DFT results

At the r2SCAN meta-GGA level, La2NiP2 in I4/mmm (+1.5% (100) biaxial strain) shows a lowest ω_opt(Γ) (< 0 if imaginary) of 62.13 cm⁻¹.

At the r2SCAN meta-GGA level, CuMg6ZnO8 in P4/mmm shows a closest Mg–O contact distance of 2.08 Å, a closest Cu–O contact distance of 2.09 Å and a closest Zn–O contact distance of 2.11 Å.

According to r2SCAN meta-GGA, ErCoSi2 in Cmcm has a bulk modulus K of 137 GPa.

At the r2SCAN meta-GGA level, V3Zn in Pm-3n shows a shear elastic modulus of 64 GPa and a Young modulus of 166 GPa.

At the r2SCAN meta-GGA level, Sr3Pt3Zn8 in Immm shows a reflectivity for light of wavelength 450 nm of 50 %, a reflectivity for light of wavelength 550 nm of 58 %, a reflectivity for light of wavelength 633 nm of 63 % and a reflectivity for light of wavelength 650 nm of 64 %.

According to r2SCAN meta-GGA, Mg3Ti2VN6 in P-1 has a me* of 2.30 m0.

According to DFT-LDA, ZrAgIn2 in P4/mmm has a lowest ω_opt(Γ) (< 0 if imaginary) of 90.87 cm⁻¹.

At the r2SCAN meta-GGA level, Sr2NiB10 in Pbam shows a CIE L* of 73, an a* (CIELAB colour) of -2, a yellowness (b*) of 7 and a CIELAB chroma of 8.

According to a photodiode's simulation (drift-diffusion, with HSE06's gap and AMSET on r²SCAN's bands), Y3SbO7 in Cmcm (wavelength: 193, thickness: 1000, diameter: 30, bias: 2, gap: HSE06, bands: semilocal) has a photodetector bandwidth of 6.93 GHz, a QE (λ = 193 nm) of 100 %, a bandwidth-efficiency product (BEP) of 6.93 GHz and a photodiode saturation current density of 2020.2 A/cm².

According to r²SCAN with HSE06's opening, amorphous SiO2/largely crystalline HfO2 with an oxide layer whose cations are 75% Dy and 25% Al (remark: a learned potential made the glass; 4f levels left out) has a computed electronic band gap of the slab model of 5.016 eV.

According to HSE06 hybrid DFT, eta-AuSn4 in Ccce (+1.5% uniaxial strain along [100]) (remark: doubtful) has an E_strained − E_unstrained of 0.834 meV/atom.

According to HSE06 hybrid DFT, Ca6HfSe5S3 in Fmm2 has a computed E_gap of 2.90 eV.